DFT results

Formula & Space group & Functional & Remark & Result \\
\hline
ordered MgTe$_{0.25}$Se$_{0.75}$ & R3m & Boltzmann equation in r²SCAN+rVV10 & - & share of the lattice thermal conductivity that is tunnelling between modes at 300 K by the Boltzmann equation in r2SCAN 1.03 %; ratio of the best direction's lattice thermal conductivity to the worst's at 300 K by the Boltzmann equation in r2SCAN 1.59; lattice thermal conductivity in its worst direction at 300 K by the Boltzmann equation in r2SCAN 8.43 W/(m K); mean width of the phonons, as a share of their frequency, at 300 K by the Boltzmann equation in r2SCAN 0.77 %; mean lattice thermal conductivity at 300 K by the Boltzmann equation in r2SCAN 11.71 W/(m K); mean lattice thermal conductivity in r2SCAN with dispersion forces at 300 K in grains of 20 nm 3.1 W/(m K) \\
Ca$_3$Sc$_8$In$_3$S$_{16}$ & R-3m & r²SCAN+rVV10 & - & volume 22.2 Å³ per atom \\
SrScPO & Pmc2$_1$ & r2SCAN & - & strongest Raman line 289 cm-1; strongest Raman line percent of area 27; strongest Raman line efficiency 400 ×10⁻⁹ per cm per sr; total Raman efficiency 1500 ×10⁻⁹ per cm per sr; mean electronic permittivity 5.49 \\
α-Mg$_3$Sb$_2$(0001) with an orthorhombic CuTe(001) overlayer & - & r²SCAN+rVV10 & this method failed a lab check: work of separation & work of separation 0.500 J/m² \\